formula & symmetry & theory & result \\
\hline
yttrium iridium copper germanide (Y$_{2}$Ir$_{4}$CuGe$_{3}$) & P$\bar{4}$m2 & r2SCAN & states at the Fermi level 0.51 per eV per atom \\
zirconium molybdenum phosphide (ZrMoP) & P$\bar{6}$2m & r2SCAN & electron phonon coupling lambda 0.28; three lowest branches share of lambda 14 %; superconducting temperature 0.00 K; superconducting temperature anisotropic 0.00 K; Sommerfeld coefficient with phonon enhancement 3.5 mJ/(K² mol of formula units); states of both spins at Fermi level 0.38 per eV per atom \\